First-principles data

CaRh3O4 (Pm-3n); r2SCAN; plasma frequency 3.55 eV; Fermi-surface rms average of v$_F$ 3.33 ×10⁵ m/s; product of resistivity and mean free path 16.3 ×10⁻¹⁶ Ω m²; transport spin polarization P$_t$ 10 %